According to r2SCAN, PrClF$_{2}$ [P2$_{1}$/m, No. 11] has a unit cell volume (Z = 2) of 146.2 Å³.
According to rVV10, H$_{3}$F$_{2}$ [P1, No. 1] has a unit cell volume of 112.1 Å³ and a number of atoms in the cell of 10.
At the r2SCAN level, CaBi6S4 [P-3m1] shows a unit cell volume of 665.7 Å³ and a number of atoms in the cell of 22.
According to PET-OMat-S (machine-learned potential), Zn$_{2}$Cu$_{3}$NiSe$_{8}$ [Imm2, No. 44] has a unit cell volume (Z = 2) of 558.6 Å³ and a volume per atom of 19.95 Å³.
At the r2SCAN level, MgYAl [P6$_{3}$/mmc, No. 194] shows a unit cell volume (Z = 2) of 141.3 Å³.
According to HSE06, AuVO$_{3}$ [R$\bar{3}$, No. 148] has a unit cell volume (hexagonal axes, 30 atoms) of 368.8 Å³ and a volume per atom of 12.29 Å³.
According to PET-OMat-S (machine-learned potential), CoAu [P4/nmm, No. 129] has a unit cell volume of 58.16 Å³ and a number of formula units Z of 2.
According to SevenNet-0 (machine-learned potential), Ca6SiGeO2 [Imm2] has a unit cell volume of 425.7 Å³ and a number of formula units Z of 2.
According to r2SCAN+D4, In$_{2}$Ga$_{2}$PAs$_{3}$ [R3m, No. 160] has a unit cell volume (hexagonal axes) of 591.8 Å³ and a number of formula units Z of 3.
At the PBE level, GaAl$_{2}$N$_{3}$ [P3m1, No. 156] shows a unit cell volume of 66.07 Å³ and a number of formula units Z of 1.
At the r2SCAN level, MgHf$_{3}$N [Cmcm, No. 63] shows a unit cell volume (20 atoms) of 355.0 Å³.
According to PET-MAD-S 1.6 (machine-learned potential), MgScNO [P4/mmm, No. 123] has a unit cell volume (Z = 1) of 42.04 Å³ and a volume per atom of 10.51 Å³.
At the SevenNet-l3i5 (machine-learned potential) level, AgCrZrS$_{4}$ [P2/m, No. 10] shows a unit cell volume of 146.1 Å³ and a number of formula units Z of 1.
According to r2SCAN, Ag$_{2}$SiO$_{3}$ [Cmc2$_{1}$, No. 36] has a unit cell volume (Z = 4) of 322.3 Å³.
According to PBEsol, B31 NiSi has a unit cell volume (Z = 4) of 94.55 Å³.
According to PBEsol, La$_{5}$Si$_{4}$ [P4$_{1}$2$_{1}$2, No. 92] has a unit cell volume (Z = 4) of 967.7 Å³.